| Crystal | Space group | Case | Theory | Remark | Result |
|---|---|---|---|---|---|
| Mg2Al2Te2Se3 | P-3m1 | holes | HSE06 + SOC | - | highest power factor over relaxation time (300 K) 6.4 ×10¹⁰ W/(m K² s); highest power factor over relaxation time (900 K) 26 ×10¹⁰ W/(m K² s) |
| Ba2GaSbO | #11 | electron carriers | r²SCAN + SOC | The undoped crystal's own electrons and holes change the coefficient by 10 μV/K or more up to 10¹⁸ per cm³ at 600 K and up to 10¹⁹ at 900 K, and the second set's often at heavier doping and lower temperature too. Those values hang on the gap, and on giving electrons and holes the same relaxation time. r2SCAN usually makes a gap too narrow. HSE06 gives these bands a gap of 0.51 eV | highest power factor over relaxation time (with a coefficient of at least 100 microvolt per K, 600 K) 9.3 ×10¹⁰ W/(m K² s) |
| MgS (magnesium sulfide) | #160 | electron carriers | r²SCAN + SOC | - | highest power factor over relaxation time (with a coefficient of at least 100 microvolt per K, 300 K) 2.0 ×10¹⁰ W/(m K² s); highest power factor over relaxation time (with a coefficient of at least 100 microvolt per K, 600 K) 4.7 ×10¹⁰ W/(m K² s); highest power factor over relaxation time (with a coefficient of at least 100 microvolt per K, 900 K) 21 ×10¹⁰ W/(m K² s) |
| La2SiO5 (lanthanum oxyorthosilicate) | #15 | p-type carriers | HSE06 + SOC | - | highest power factor over relaxation time (300 K) 8.6 ×10¹⁰ W/(m K² s); highest power factor over relaxation time (600 K) 11 ×10¹⁰ W/(m K² s); highest power factor over relaxation time (900 K) 10 ×10¹⁰ W/(m K² s) |
| Zn2TiO4 | Imma | electrons | r²SCAN + SOC | - | highest power factor over relaxation time (with a coefficient of at least 100 microvolt per K, 300 K) 4.4 ×10¹⁰ W/(m K² s) |
| Ga3AlN4 | #6 | p-type carriers | r²SCAN + SOC | - | highest power factor over relaxation time (with a coefficient of at least 100 microvolt per K, 300 K) 13 ×10¹⁰ W/(m K² s) |
| Ba3SrMg2Si4O14 | Cm | holes | HSE06 + SOC | The holes are so heavy that they may hop rather than move in bands, which the calculation assumes | highest power factor over relaxation time (300 K) 9.3 ×10¹⁰ W/(m K² s); highest power factor over relaxation time (900 K) 11 ×10¹⁰ W/(m K² s) |
| LiLaO2 | #14 | electron carriers | r²SCAN + SOC | - | highest power factor over relaxation time (300 K) 9.2 ×10¹⁰ W/(m K² s); highest power factor over relaxation time (600 K) 26 ×10¹⁰ W/(m K² s); highest power factor over relaxation time (900 K) 36 ×10¹⁰ W/(m K² s) |